Computed values

Ba16Sr7HgU8O48 (I4/mmm) by HSE06 -> total spin moment 0.00 μB per formula unit
CrNb2Ta2N5 (P-6m2) by r2SCAN (remark: another spin order may be lower) -> total spin moment 1.0 μB per formula unit
Cu4TbAg4K3Rb2F32 (P4) by HSE06 (remark: 4f moments left out) -> magnetic moment 0.00 μB per formula unit
manganese bismuthide (P63/mmc) by rev-vdW-DF2 -> total magnetic moment 3.43 μB per formula unit
Ag2ZnP2O7 (P42/mnm) by r2SCAN -> total spin moment per formula unit 0.00 μB
BiAgOS (P4/nmm) by r²SCAN+D4 -> total spin moment 0.00 μB per formula unit
Al8Mg3Si3P14 (Pm) by PBEsol -> total magnetic moment 0.00 μB per formula unit
LuBrF2 (P-3m1) by PBE0 -> total magnetic moment 0.00 μB/formula unit
CoNbAs (Pnma) by r2SCAN -> magnetic moment per formula unit 0.82 μB
ThGeSe (I4/mmm) by r2SCAN -> magnetic moment 0.00 μB per formula unit
CrVPt2Cd2 (Cm) by optB88-vdW -> total magnetic moment 0.00 μB per formula unit
Hg2SeS (P3m1) by r²SCAN+rVV10 -> magnetic moment 0.00 μB per formula unit
CaC2-type cerium dicarbide by PBE -> total magnetic moment 0.00 μB per formula unit
Ga3Pd5La2 (Ibam) by r2SCAN -> total spin moment 0.00 μB per formula unit
InAl2Ru5 (Cmmm) by PBEsol (remark: another spin order may be lower) -> net moment per formula unit 1.99 μB
NiGd2O4 (I4/mmm) by PBE -> magnetic moment per formula unit 0.00 μB
CoCu2O3 (Pmmn) by LDA (remark: other calculations of this phase find no net moment) -> total magnetic moment 2.72 μB per formula unit
chromium diarsenide (Pnnm) by PBEsol+SOC (remark: not the ground state) -> net magnetic moment 2.00 μB/formula unit
MnSrF4 (I4/mcm) by AM05+U (remark: other calculations of this phase find no net moment) -> total magnetic moment 5.00 μB/formula unit
NdTaO4 (P2/c) by HSE06 (remark: 4f moments left out) -> total magnetic moment 0.00 μB/formula unit
TBCCO-2212 (I4/mmm) by B3LYP (remark: in its own antiferromagnetic order) -> total spin moment 0.00 μB per formula unit
Co5WTi4 (P4/mmm) by HSE06 (remark: doubtful) -> net magnetic moment per f.u. 5.55 μ_B
Mn2KRbCl6 (Cmmm) by r2SCAN (remark: another spin order may be lower) -> total magnetic moment 10.0 μB per formula unit
SnLuF7 (P21/c) by r2SCAN -> total magnetic moment 0.00 μB/formula unit